{"compound": "rock-salt MnO", "space_group": "Fm-3m", "system": "(110) surface, ending in MnO over MnO, from the bulk band edges", "method": "HSE06", "surface ionization potential [eV]": 4.9}
{"compound": "Li2InRhO4", "space_group": "P2/m", "method": "r²SCAN", "electron occupation of the 2p subshell per oxygen atom": 5.0, "occupied O 2p band centre relative to the VBM [eV]": -3.82}